Calculations on In2CrBr4 (indium chromium bromide) in Cmce, orthorhombic with r2SCAN+rVV10 yield a volume of 31.0 Å³ per atom.
With r2SCAN+rVV10, we obtain for SnNiZr half-Heusler a density of 7.88 g/cm³, an energy above competing phases of -191 meV/atom and a cohesive energy of 5.56 eV/atom. In the lab, SnNiZr (F-43m) shows a density of 7.81 g/cm³ (MgAgAs type, X-ray density, X-ray powder diffraction).
Calculations on LiAs in P21/c with an optimally tuned hybrid (PBE-based) yield a tuned share of exact exchange at short range of 23.1 % and a spread of the Wannier function that it's tuned on of 3.52 Å².
Calculations on Bi2Cs3Br9 perovskite with the Wannier-Mott model (on r2SCAN's masses and permittivity) yield a radius of the exciton by the Wannier-Mott model of 6.7 Å and a binding energy of the exciton by the Wannier-Mott model of 0.274 eV.
With WC, we obtain for 2H-SiC a calculated band gap of 2.16 eV. Experiment gives it a band gap of 3.2 eV (2H).
With r2SCAN+U, we obtain for K5Ni2F12 (potassium nickel fluoride) in P4/m, tetragonal a density of 3.07 g/cm³ and an energy above competing phases of 3 meV/atom.
Calculations on Li2GeI4 in Fmm2, orthorhombic with at 0 K, r2SCAN yield a largest clamped Pockels coefficient r of 51.69 pm/V, a largest clamped n³r of 793.7 pm/V and a clamped n³r over the permittivity along the field in the best direction of 36.30 pm/V.
Calculations on half-Heusler BiNiLu in F-43m, cubic with PBEsol yield a lowest optical phonon at the zone centre (negative if imaginary) of 133.0 cm⁻¹.
With PBEsol, we obtain for RbPbF3 (rubidium lead fluoride) in R3c, rhombohedral a density of 5.63 g/cm³.
Calculations on PtLa2GeI2 in P3m1, trigonal with HSE06 yield a calculated band gap of 0.51 eV.
With PW91, we obtain for HfSiC2 in P-4m2, tetragonal a shear modulus (Hill average) of 44.47 GPa, a Young's modulus (Hill average) of 122.5 GPa, an elastic constant C11 of 310.2 GPa, an elastic constant C12 of 58.91 GPa, an elastic constant C13 of 122.5 GPa and an elastic constant C33 of 275.4 GPa.
With PBEsol, we obtain for Hf2TaNi2Si3 in Cm (-2.4% biaxial strain in the (001) plane) a lattice constant a of 9.353 Å, a lattice constant b of 3.688 Å, a lattice constant c of 12.99 Å, a density of 10.96 g/cm³, a mean distance to the nearest neighbour of 2.385 Å and a shortest distance from Ta to its first shell of neighbours of 2.612 Å.